* AgBiTe₂ (silver bismuth telluride) in R3̄m, conduction electrons: HSE06 + SOC thermopower S with 1e+18 carriers/cm³ at 300 K -177 uV/K, thermopower S with 1e+19 carriers/cm³ at 300 K -282 uV/K, thermopower S with 1e+20 carriers/cm³ at 300 K -120 uV/K, thermopower S with 1e+21 carriers/cm³ at 300 K -41 uV/K
* RhSbS₄ in C2/m, p-type conduction: r2SCAN + SOC (remark: The undoped crystal's own electrons and holes change the coefficient by 10 μV/K or more up to 10¹⁸ per cm³ at 900 K, and the second set's often at heavier doping and lower temperature too. Those values hang on the gap, and on giving electrons and holes the same relaxation time. r2SCAN usually makes a gap too narrow. HSE06 gives these bands a gap of 1.69 eV) thermopower S with 1e+18 carriers/cm³ at 300 K 700 uV/K, thermopower S with 1e+19 carriers/cm³ at 300 K 502 uV/K, thermopower S with 1e+20 carriers/cm³ at 300 K 308 uV/K, thermopower S with 1e+21 carriers/cm³ at 300 K 137 uV/K